1. tetragonal Ba$_2$Ag$_4$In$_3$Sn (P-4m2, #115): r2SCAN V$_{zz}$ at the Ba nucleus 1.38 ×10²¹ V/m², electric field gradient asymmetry η at the barium nucleus 0.91, magnitude of the Ba quadrupole coupling constant 7.88 MHz, frequency of the uppermost Ba NQR line 4.45 MHz, V$_{zz}$ at the Sn nucleus -14.1 ×10²¹ V/m², electric field gradient asymmetry η at the tin nucleus 0.00
2. orthorhombic Ge$_3$Se$_2$S (Amm2, #38): rev-vdW-DF2 cell volume per atom 23 Å³/atom
3. hexagonal Zr$_2$MnFe$_3$ (P6$_3$/mmc, #194): r2SCAN electronic DOS at the Fermi energy 0.38 per eV per atom
4. MgAu3In2 (P-3m1), on the lattice of MgRh3In2: HSE06 mean density of states in a window of roughly ±0.2 eV centred on E$_F$ 0.227 states/eV per atom
5. monoclinic InSbSe (Cm, #8), substitutional Cl on the Se site, crystallographic site 2a located at 0.89, 0, 0.22: DD-RSH-CAM transition level ε(+/-) measured from the VBM 1.52 eV, transition level ε(+/-) measured down from the CBM 0.25 eV
6. monoclinic Hf$_4$Ir$_3$Pd (Pm, #6): r2SCAN unscreened plasma frequency 3.33 eV, √⟨v_F²⟩ 3.19 ×10⁵ m/s, resistivity–mean free path product (ρλ) 15.7 ×10⁻¹⁶ Ω m², ω$_p$,min 3.12 eV, largest principal plasma frequency 3.68 eV, best-axis ρλ 12.5 ×10⁻¹⁶ Ω m²
7. trigonal SnPdTe$_3$Se (P3m1, #156), +1.5% (0001) biaxial strain: OFR2 mean density of states in a window of roughly ±0.2 eV centred on E$_F$ 0.425 states/eV per atom
8. RbAgSbCl6 (P312), 121Sb Mössbauer spectrum: r2SCAN+rVV10 isomer shift at Sb nuclei (InSb standard) -4.45 mm/s, Sb quadrupole interaction eQV_zz 0.09 mm/s, V$_{zz}$ at the Sb nucleus -0.197 ×10²¹ V/m², electric field gradient asymmetry η at the antimony nucleus 0.00
9. rock-salt ZrC (Fm-3m), (111) surface, ending in half a plane of Zr over C: r2SCAN Zr surface-atom displacement along the outward normal, referenced to the slab center -0.26 Å
10. trigonal Cs$_2$NaTa$_3$O$_9$ (P-3m1, #164): r2SCAN+D3(BJ)-ATM lowest optical phonon frequency at Γ (imaginary shown as negative) -185.2 cm^-1, average ε$_∞$ 5.367, mean long-wavelength refractive index 2.317, Δn (n$_e$ − n$_o$) -0.007
11. hexagonal Hf$_3$Rh$_2$CuAl$_3$ (P-62m, #189): r2SCAN mean Bader atomic volume of hafnium 14.0 Å3, mean Bader atomic volume of rhodium 25.1 Å3, mean Bader atomic volume of copper 23.6 Å3, mean Bader atomic volume of aluminum 11.1 Å3
12. rhombohedral Sr$_7$Hf(BO$_3$)$_6$ (R-3, #148), valence-band holes: HSE06 + spin-orbit coupling (remark: The holes are so heavy that they may hop rather than move in bands, which the calculation assumes) (PF/τ)_max (300 K) 7.8 ×10¹⁰ W/(m K² s), (PF/τ)_max (600 K) 8.3 ×10¹⁰ W/(m K² s), (PF/τ)_max (900 K) 8.3 ×10¹⁰ W/(m K² s)